compound  space group  theory  result
Ga2GeSe  I-42d  PBEsol+D3(BJ)  unit-cell volume (Z = 4) 367.4 Å³
La1 O2  C2/m  DFT (r2SCAN)  unit cell volume 185.5 Å³; number of atoms in the cell 12
As1 Cu1 V1  P4/nmm  PET-MAD-S 1.6 (machine-learned potential)  volume of the conventional unit cell 85.31 Å³; number of atoms in the cell 6
Ba1 I4 Pb1  R-3m  vdW-DF-cx  unit-cell volume (hexagonal axes, Z = 3) 766.8 Å³; volume per atom 42.60 Å³
Co4 Hf1 Si4 Sr2  I4/mmm  DFT (r2SCAN)  unit cell volume (Z = 2) 398.0 Å³
Fe1 O4 Sr1  P2₁/c  r²SCAN+U  volume of the unit cell (24 atoms) 339.6 Å³
TaIr5  C2/m  MACE-MPA-0 (machine-learned potential)  volume of the unit cell 179.3 Å³; number of formula units Z 2
In1 Ir7  Fm-3m  PET-MAD-S 1.6 (machine-learned potential)  unit-cell volume 470.6 Å³; number of atoms in the cell 32; volume per atom 14.71 Å³
Ta4GaGe  I422  PET-OMat-S (machine-learned potential)  conventional cell volume (Z = 2) 204.6 Å³; volume per atom 17.05 Å³
C2 Si1 Ti1  R3m  WC  cell volume (hexagonal axes, 12 atoms) 139.7 Å³
Li2BeI4  I-42m  r²SCAN+rVV10  unit cell volume (14 atoms) 460.3 Å³; volume per atom 32.88 Å³
Mg2 N4 Si1 Sn1  I-42m  DFT (PBEsol)  unit cell volume 193.4 Å³; number of formula units Z 2
aeschynite-type CaTa₂O₆  -  r²SCAN+D4  unit cell volume (36 atoms) 443.5 Å³
Ag2 La1  Imma  MACE-MPA-0 (machine-learned potential)  volume of the conventional unit cell (Z = 4) 298.3 Å³
TiAuGa  F-43m  hybrid DFT (HSE06)  volume of the unit cell (12 atoms) 220.4 Å³
Cr1 Cs2 S4 Zn1  Fddd  r²SCAN+rVV10  unit cell volume (64 atoms) 1880 Å³; volume per atom 29.38 Å³
C6 Mo1 Ta3 V2  P4mm  DFT (r2SCAN)  volume of the conventional unit cell 124.4 Å³; number of formula units Z 1
Co1 H5 La1  Immm  DFT (r2SCAN)  unit cell volume 123.5 Å³; number of formula units Z 2
Cr1 O7 Si1 Te1  P-1  r²SCAN+rVV10  unit-cell volume (80 atoms) 889.6 Å³; volume per atom 11.12 Å³
Cu1 Ge1 Ti1  Pnma  DFT (r2SCAN)  unit cell volume (Z = 4) 172.4 Å³
Al1 Ga1 In2 Sb4  P-4m2  PBE+D3(BJ)  unit cell volume (8 atoms) 253.5 Å³
Hf4 Mo1 Zn3  P4/mmm  DFT (r2SCAN)  volume of the unit cell 143.7 Å³; number of formula units Z 1
Ca4Au4BiSb3  P-43m  r²SCAN+SOC  volume of the unit cell (Z = 1) 313.0 Å³
Bi2 O8 Pu1 Sr1  Cmmm  DFT (r2SCAN)  unit cell volume 383.3 Å³; number of atoms in the cell 24; volume per atom 15.97 Å³
Mg2 S1 Se1  P4/mmm  DFT (PBE)  cell volume V 77.41 Å³; number of atoms in the cell 4
Ta5NbIn2  I4/mmm  HISS  unit cell volume 297.1 Å³; number of formula units Z 2
PdCu  R-3m  EAM (force field)  volume of the conventional unit cell (hexagonal axes, 6 atoms) 81.93 Å³
Fe2CoNi  I-4m2  PET-OMat-S (machine-learned potential)  unit-cell volume 90.34 Å³; number of atoms in the cell 8; volume per atom 11.29 Å³
C1 Hf2 O1  I4₁/amd  LAK  volume of the conventional unit cell (16 atoms) 197.8 Å³
Ag5Pd3  Amm2  DFT (r2SCAN)  volume of the unit cell (16 atoms) 261.4 Å³; volume per atom 16.34 Å³
Y2O2Te  I4/mmm  DFT-LDA  unit-cell volume (Z = 2) 179.6 Å³
BiFe2SbO6  Cm  DFT (PBE)  unit-cell volume (Z = 2) 288.4 Å³